DFT results

1. F8Na3Zr (space group No. 63): r²SCAN electric field gradient Vzz at Zr -2.55 ×10²¹ V/m², asymmetry parameter of the electric field gradient at Zr 0.38, magnitude of CQ(Zr) 10.9 MHz, highest ν_NQR(Zr) 3.17 MHz
2. Ag2Br6CsLa (space group No. 12): r²SCAN+rVV10 electric field gradient Vzz at Cs -4.87 ×10²¹ V/m², asymmetry parameter of the electric field gradient at Cs 0.70, magnitude of CQ(Cs) 0.404 MHz, highest ν_NQR(Cs) 0.082 MHz, electric field gradient Vzz at Ag -10.4 ×10²¹ V/m², asymmetry parameter of the electric field gradient at Ag 0.68
3. Ag2Ca4Rh (space group No. 166): r²SCAN electric field gradient Vzz at Rh 1.05 ×10²¹ V/m², asymmetry parameter of the electric field gradient at Rh 0.00, electric field gradient Vzz at Ag -2.02 ×10²¹ V/m², asymmetry parameter of the electric field gradient at Ag 0.00
4. Si2Y2Zn (space group No. 127): r²SCAN electric field gradient Vzz at Si -3.76 ×10²¹ V/m², asymmetry parameter of the electric field gradient at Si 0.14
5. IrMgSi2 (space group No. 63): r²SCAN electric field gradient Vzz at Mg 3.14 ×10²¹ V/m², asymmetry parameter of the electric field gradient at Mg 0.97, magnitude of CQ(Mg) 15.1 MHz, highest ν_NQR(Mg) 4.02 MHz, electric field gradient Vzz at Si 3.01 ×10²¹ V/m², asymmetry parameter of the electric field gradient at Si 0.31
6. CuZr4Se8 (space group F-43m): r²SCAN electric field gradient Vzz at Cu 0.00 ×10²¹ V/m², electric field gradient Vzz at Zr 2.11 ×10²¹ V/m², asymmetry parameter of the electric field gradient at Zr 0.00, magnitude of CQ(Zr) 9.00 MHz, highest ν_NQR(Zr) 2.70 MHz
7. La2CoSb4 (space group P-4m2): r²SCAN+rVV10 electric field gradient Vzz at La 1.35 ×10²¹ V/m², asymmetry parameter of the electric field gradient at La 0.66, magnitude of CQ(La) 6.71 MHz, highest ν_NQR(La) 1.37 MHz, electric field gradient Vzz at Co -2.32 ×10²¹ V/m², asymmetry parameter of the electric field gradient at Co 0.45
8. Fe2Pd5Pt4 (space group No. 10): r²SCAN electric field gradient Vzz at Fe -1.89 ×10²¹ V/m²